Computed values

DFT-r2SCAN gives RbMgBiBr6 in P312 (on the lattice of CsMgBiBr6) a lowest optical-branch frequency at the BZ center (negative for an imaginary mode) of 32.91 1/cm.